beta-HgS in F-43m by PBEsol => unit cell volume 205.0 Å³, number of formula units Z 4
Sr₂HgSn in #221 by r2SCAN => unit cell volume (16 atoms) 518.3 Å³
GaAl₅P₆ in #25 by LDA => unit cell volume (12 atoms) 241.1 Å³
Co3Pt3PdZn in P4mm by MACE-MPA-0 (machine-learned potential) => unit-cell volume (Z = 1) 109.9 Å³
La₇Pt₅ in #12 by r2SCAN => cell volume (Z = 2) 713.5 Å³
HfZr6In in P-6m2 by PET-OMat-S (machine-learned potential) => volume of the unit cell (Z = 1) 184.0 Å³
Ir3Fe in P63/mmc by PBEsol (remark: not the ground state) => unit cell volume (8 atoms) 107.1 Å³
ZnAl₂O₄ spinel by SCAN+rVV10 => unit cell volume (56 atoms) 522.9 Å³
SmRh₃C in #221 by mBEEF (remark: doubtful: the cell isn't fully relaxed) => unit cell volume (Z = 1) 72.66 Å³, volume per atom 14.53 Å³
hexagonal ZnSe by Stillinger-Weber (force field) => cell volume (Z = 2) 91.07 Å³, volume per atom 22.77 Å³
KSrAs in #194 by optB86b-vdW => unit cell volume 176.0 Å³, number of atoms in the cell 6
Ba₂CaTaO₆ in #12 by PBEsol => cell volume 300.8 Å³, number of atoms in the cell 20, volume per atom 15.04 Å³
γ-Fe by MS2 (remark: doubtful: the cell isn't fully relaxed) => cell volume V (4 atoms) 43.93 Å³, volume per atom 10.98 Å³
Sc₄CdCu₂Zn in #166 by r2SCAN+SOC => volume of the unit cell (hexagonal axes) 446.0 Å³, number of atoms in the cell 24
Os₃ReO₈ in #71 by r2SCAN => unit cell volume 259.4 Å³, number of formula units Z 2
Sn₃SSeTe in #156 by PBEsol => unit cell volume (6 atoms) 161.1 Å³